TiSnWO7 (#2)
functional: r2SCAN+rVV10
magnetic moment: 0.00 μB/formula unit

Sc3Mg5 (Im-3m)
functional: r²SCAN
total magnetic moment: 0.00 μB/formula unit